Computed values

When ScRh₃Zn₂ in P-3m1 is calculated with r²SCAN, the mean net atomic charge of Sc from Bader analysis is 1.58 e, the mean net atomic charge of Rh from Bader analysis is -0.75 e and the mean net atomic charge of Zn from Bader analysis is 0.34 e.
We ran r2SCAN with spin–orbit coupling on electrons as charge carriers in Al₂CTe in I-42d (remark: The undoped crystal's own electrons and holes change the coefficient by 10 μV/K or more up to 10¹⁸ per cm³ at 900 K, and the second set's often at heavier doping and lower temperature too. Those values hang on the gap, and on giving electrons and holes the same relaxation time. r2SCAN usually makes a gap too narrow. HSE06 gives these bands a gap of 1.26 eV) and found that its thermopower S with 1e+18 carriers/cm³ at 300 K is -347 uV/K, its thermopower S with 1e+19 carriers/cm³ at 300 K is -163 uV/K and its thermopower S with 1e+20 carriers/cm³ at 300 K is -47 uV/K.
We ran r²SCAN on AgGa3Al3 in P-1 and found that its atomic volume is 16.8 Å³/atom.
When AgC₂O₂ in P2₁/c is calculated with r2SCAN+rVV10, the nearest-neighbour bond length d(C–O) is 1.25 angstrom and the nearest-neighbour bond length d(Ag–O) is 2.34 angstrom.
We ran r2SCAN+U on hexagonal potassium hexafluoromanganate and found that its mean net atomic charge of K from Bader analysis is 0.91 e, its mean net atomic charge of Mn from Bader analysis is 2.25 e and its mean net atomic charge of F from Bader analysis is -0.68 e.
When LiSO₃Br in C2/m is calculated with r2SCAN+rVV10 shifted to the HSE06 gap, the zero-frequency electronic refractive index is 1.66, the clamped-ion dielectric permittivity ε(∞) is 2.75, the RI at 589 nm is 1.68, the Δn (long-wavelength limit) is 0.215, the optical anisotropy Δn (589 nm) is 0.239 and the reciprocal dispersive power is 42.
We ran r2SCAN+rVV10 on Ga₂O₃(11−20) (corundum structure) covered by Ir(111) (remark: this method failed a lab check: a work of adhesion's change between two substrates) and found that its work of separation is 1.84 J/m², its Wad (capped at 2γ_metal) is 1.84 J/m² and its contact angle (CA) is 112 degrees.
When Cs₃HoSc₂Te₆ in C2/m is calculated with r2SCAN+rVV10 shifted to the HSE06 gap, the refractive index at 589 nm normal to the ab plane is 2.74, the n (E ∥ b, λ = 589 nm) is 3.12 and the refractive index along the a axis at 589 nm is 3.12.
When V₆Cr₂Al in C2/m is calculated with r²SCAN, the formation energy from the elements is -0.03 eV atom⁻¹.
When LaYPd₄Sn₂ in R-3m is calculated with r²SCAN, the resistivity × MFP, worst axis is 17.1 ×10⁻¹⁶ Ω m².
We ran r2SCAN+rVV10 on SnGe₃Te₄ in R3m and found that its mean net atomic charge of Sn from Bader analysis is 0.67 e, its mean net atomic charge of Ge from Bader analysis is 0.40 e and its mean net atomic charge of Te from Bader analysis is -0.47 e.
We ran r²SCAN on Fe₃Ni in P4/mmm and found that its on-site magnetic moment m_Ni is 0.96 μ_B.